Computed values

We ran r2SCAN meta-GGA on La4Ga2Si5 in P2/m and found that its Ga 4p orbital occupancy per atom is 2.2, its mean energy of the filled gallium 4p states measured from the Fermi level is -2.96 eV, its Si 3p orbital occupancy per atom is 2.8 and its mean energy of the filled silicon 3p states measured from the Fermi level is -2.65 eV. We ran r2SCAN meta-GGA on the (105) face of manganese silicide (Mn3Si4) in I4/mmm, #139 and found that its work function φ is 4.77 eV. We ran r2SCAN meta-GGA on intermetallic Mn3Pd2Au3 in P-62m, #189 and found that its average net Bader charge per Mn atom is 0.94 e, its average net Bader charge per Pd atom is -0.65 e and its average net Bader charge per Au atom is -0.50 e. When yttrium iron zinc carbide (Y2FeZnC) in P4/mmm, #123 is calculated with r2SCAN meta-GGA, the G-modulus is 57.9 GPa, the E-modulus is 144 GPa, the negative ratio of transverse to axial strain is 0.25, the mass density is 5.62 g/cm³, the bulk modulus is 94.4 GPa and the universal anisotropy factor A_U is 0.95. When thallium bismuth plutonium selenide (Tl3Bi2PuSe6) in C2/m, #12 is calculated with r²SCAN+rVV10, the magnetic moment is 0.00 Bohr magnetons per atom. We ran SevenNet-l3i5 (machine-learned potential) on Ta4Mo in R-3m (+2.25% uniaxial strain along [11-20]) and found that its lowest zone-centre optic mode frequency (negative when imaginary) is 91.35 cm⁻¹. When NiCu5 in Amm2 is calculated with r2SCAN meta-GGA, the 3d-projected local density of states at the Fermi level per eV per nickel atom is 0.91 and the 3d-projected local density of states at the Fermi level per eV per copper atom is 0.12. When Sb on Se's site in GaSe2 in P1 (site 1a at 0.4 0.49 0.43, in the growth that favours it most) is calculated with r²SCAN+rVV10 with HSE06 band edges, the formation energy in the +1 charge state with the Fermi level at the valence band maximum is 0.40 eV, the formation energy in the 0 charge state with the Fermi level at the valence band maximum is 1.16 eV and the formation energy in the -1 charge state with the Fermi level at the valence band maximum is 2.16 eV. We ran r2SCAN meta-GGA on Zr5C4N in R-3m, #166 and found that its average volume per atom is 12.9 Å3/atom. We ran r²SCAN+U on scandium chromium oxide (ScCrO4) in C2221, #20 and found that its E_above_hull is 85 meV/atom and its mass density is 3.51 g/cm³. We ran r2SCAN meta-GGA on RaGeO3 in P63/mmc and found that its formation energy is -2.34 eV per atom. We ran r²SCAN+U+rVV10 on francium vanadium iodide (Fr2VI6) in R-3m, #166 and found that its 3d-projected local density of states at the Fermi level per eV per vanadium atom is 1.19 and its 5p-projected local density of states at the Fermi level per eV per iodine atom is 1.57. When ZrVO2Cl2 in Pmm2, #25 is calculated with r²SCAN+U+rVV10, the E_above_hull is 182 meV/atom and the mass density is 3.73 g/cm³. When calcium silver arsenide (CaAgAs) in Pnma, #62 (300 K) is calculated with r2SCAN meta-GGA, the κ_L is 1.3 W/m-K, the κ_lat without phonon-isotope scattering is 1.3 W/m-K, the lattice thermal conductivity including grain-boundary scattering (100 nm grains) is 1.0 W/m-K, the lattice heat diffusivity is 0.71 mm²/s, the volumetric specific heat at constant volume is 1.86 MJ/(m³ K) and the heat-capacity-weighted anharmonic phonon linewidth as a percentage of frequency is 3.7. When niobium vanadium fluoride (NbVF6) in P-1, #2 is calculated with HSE06 hybrid DFT, the calculated E_g is 1.75 eV. When C7H5ON in P-1, #2 is calculated with r²SCAN+rVV10, the E_above_hull is 260 meV/atom, the cohesion energy is 5.31 eV per atom and the mass density is 1.38 g/cm³.